BaCdPt2Ga (I-4m2) was studied in DFT (PBEsol) (remark: doubtful: it relaxed to a cell whose proportions differ from the given one's by over 8%), where its min. optical phonon freq. at Γ (imag. as negative) equals 58.99 cm⁻¹.

Within r2SCAN meta-GGA, Ba2BiF8 (Imm2) is found to have an elastic stiffness C11 of 104 GPa, an elastic stiffness C12 of 48.1 GPa, an elastic stiffness C13 of 41.8 GPa, an elastic stiffness C22 of 54.3 GPa, an elastic stiffness C23 of 43.6 GPa and an elastic stiffness C33 of 92.1 GPa.

Ca2Co12P7 (P-6) was studied in r2SCAN meta-GGA, where its elastic stiffness C11 equals 337 GPa, its elastic stiffness C12 equals 126 GPa, its elastic stiffness C13 equals 112 GPa, its elastic stiffness C33 equals 284 GPa and its elastic stiffness C44 equals 123 GPa.

The (121) surface of HgAsP (I212121) was studied in r2SCAN meta-GGA, where its E_surf equals 0.4 J/m².